{"formula": "O11 Sr4 Ti4", "sg": "Amm2", "xc": "HSE06 hybrid DFT", "computed band gap in one spin channel [eV]": 3.98}
{"formula": "orthorhombic Ruddlesden–Popper La4310", "sg": "Cmce", "xc": "HSE06 hybrid DFT", "computed band gap in one spin channel [eV]": 3.66}